DFT results

We ran r2SCAN on Y4Li4Se3STe4 (space group No. 6) and found that its cell volume V (16 atoms) is 421.7 Å³. We ran r2SCAN on Cu2SiTe3 (space group No. 44) and found that its cell volume V is 312.2 Å³ and its number of atoms in the cell is 12.